Simulation summary

Within SevenNet-l3i5 (machine-learned potential), ZnIrH6 (R-3) (remark: doubtful: it relaxed to a cell whose proportions differ from the given one's by over 8%) is found to have a cell volume V (hexagonal axes) of 247.5 Å³ and a number of formula units Z of 3.

Within SevenNet-l3i5 (machine-learned potential), RbO3I (#160) is found to have a cell volume V (hexagonal axes) of 297.9 Å³, a number of atoms in the cell of 15 and a volume per atom of 19.86 Å³.

Ba2SrCaCu (#123) was studied in vdW-DF-cx, where its cell volume V (Z = 1) equals 215.9 Å³.

Ti6CoSi2 (#189) was studied in r²SCAN+rVV10, where its cell volume V equals 135.7 Å³, its number of atoms in the cell equals 9 and its volume per atom equals 15.08 Å³.

Within r²SCAN+rVV10, Y2BrCl2 (#12) is found to have a cell volume V (20 atoms) of 530.0 Å³ and a volume per atom of 26.50 Å³.

SrCaBe4Si4 (P4/mmm) was studied in r²SCAN, where its cell volume V equals 157.0 Å³ and its number of formula units Z equals 1.

AuCuIn2Te4 (#121) was studied in r²SCAN+SOC, where its cell volume V (Z = 2) equals 507.6 Å³ and its volume per atom equals 31.73 Å³.

Bi4NiCoO8 (#103) was studied in r²SCAN+U, where its cell volume V equals 424.2 Å³, its number of formula units Z equals 2 and its volume per atom equals 15.15 Å³.

Ba6Sn3Al2In (#8) was studied in r²SCAN, where its cell volume V equals 1079 Å³ and its number of formula units Z equals 2.

HfScCu2Si2 (P21/m) was studied in r²SCAN, where its cell volume V (12 atoms) equals 183.1 Å³ and its volume per atom equals 15.26 Å³.

rock-salt TiC (#225) was studied in GGA-PBEsol, where its cell volume V (8 atoms) equals 79.38 Å³.

Within PET-OMAD-S (machine-learned potential), YGa2 (#191) is found to have a cell volume V (Z = 1) of 60.53 Å³.

Cr5Pb (#65) was studied in r²SCAN, where its cell volume V (12 atoms) equals 157.7 Å³ and its volume per atom equals 13.14 Å³.

Within r²SCAN, Fr2RbHgF5 (#26) is found to have a cell volume V of 430.4 Å³ and a number of atoms in the cell of 18.

V6O13 (#12) was studied in r²SCAN+D4, where its cell volume V equals 429.0 Å³ and its number of atoms in the cell equals 38.

TaNbW2S4Se4 (#187) was studied in GFN1-xTB (tight binding), where its cell volume V equals 208.9 Å³ and its number of formula units Z equals 1.

In3GaSc2N6 (#8) was studied in GGA-PBEsol, where its cell volume V equals 344.0 Å³, its number of atoms in the cell equals 24 and its volume per atom equals 14.34 Å³.

Cu4AlVO8 (#10) was studied in GGA-PBE, where its cell volume V equals 145.3 Å³ and its number of atoms in the cell equals 14.

wurtzite InP (P63mc) was studied in r²SCAN, where its cell volume V (Z = 2) equals 103.0 Å³ and its volume per atom equals 25.76 Å³.

Within HSEsol, MgZnS2 (#115) is found to have a cell volume V of 83.32 Å³, a number of formula units Z of 1 and a volume per atom of 20.83 Å³.

MgZr2N3 (#71) was studied in r²SCAN, where its cell volume V equals 139.1 Å³ and its number of atoms in the cell equals 12.

Within PET-OMat-S (machine-learned potential), Zn6WTeN8 (Pm) is found to have a cell volume V of 204.9 Å³ and a number of atoms in the cell of 16.

Within GGA-PBEsol, In2Al3N5 (#166) is found to have a cell volume V (hexagonal axes) of 299.6 Å³ and a number of formula units Z of 3.

Within GGA-PBEsol, U3O8 (#189) is found to have a cell volume V (11 atoms) of 163.2 Å³.

monoclinic Li2CO3 was studied in r²SCAN, where its cell volume V equals 232.3 Å³ and its number of atoms in the cell equals 24.

Within r²SCAN, NaPb3PmO5 (#174) is found to have a cell volume V (Z = 1) of 209.5 Å³.

TaB (#63) was studied in PET-MAD-S 1.6 (machine-learned potential), where its cell volume V equals 89.82 Å³ and its number of atoms in the cell equals 8.

Within MACE-MPA-0 (machine-learned potential), HgB2TiO6 (#148) is found to have a cell volume V (hexagonal axes, 30 atoms) of 326.6 Å³ and a volume per atom of 10.89 Å³.

Ba3ZnOs2O9 (#164) was studied in r²SCAN, where its cell volume V equals 197.8 Å³ and its number of formula units Z equals 1.

NbSnS2Se2 (#187) was studied in r²SCAN+D3(BJ), where its cell volume V equals 132.7 Å³ and its number of atoms in the cell equals 6.

Within GGA-PBEsol, Au2CuSn (#99) is found to have a cell volume V of 69.61 Å³ and a number of atoms in the cell of 4.

Within r²SCAN, LaAgAu2Al2 (#164) is found to have a cell volume V of 123.2 Å³, a number of atoms in the cell of 6 and a volume per atom of 20.54 Å³.